Computed values

VASP (PBEsol) predicts that Si with 3×10¹⁴ cm⁻³ As at −0.55% strain has an E_bind of 37.2 meV, a root mean square (RMS) radius of 3.05 nm and a freeze-out temperature of 53.9 K.
VASP (PBEsol) predicts that GaAs with 2×10¹³ cm⁻³ Ge at +0.3% strain has an E_bind of 24.5 meV, a root mean square (RMS) radius of 4.04 nm and a freeze-out temperature of 35.2 K.